Computed values

formula  space group  theory  result
low-temperature argyrodite Li6AsS5I  -  DFT-r2SCAN  cell volume (Z = 4) 1074 Å³
tetragonal SrCaSn  No. 129  r2SCAN+rVV10  conventional cell volume (Z = 2) 213.5 Å³; volume per atom 35.58 Å³
triclinic ordered CdAs0.75P1.25  No. 1  DFT-HSE06  volume of the unit cell 299.6 Å³; number of atoms in the cell 12
tetragonal CaAl2S4  No. 87  PET-MAD-S 1.6 (machine-learned potential)  unit cell volume (Z = 2) 331.9 Å³
rhombohedral MoW2N3  No. 155  DFT (LDA)  unit cell volume (hexagonal axes) 178.2 Å³; number of formula units Z 3; volume per atom 9.900 Å³
cubic TaCu  No. 221  PET-MAD-S 1.6 (machine-learned potential)  conventional cell volume (2 atoms) 29.78 Å³; volume per atom 14.89 Å³
monoclinic In8Pb2AsP3  No. 6  DFT (LDA)  unit cell volume 332.3 Å³; number of atoms in the cell 14
monoclinic Na2PtCl2F4  No. 12  DFT-r2SCAN  unit cell volume (Z = 2) 359.5 Å³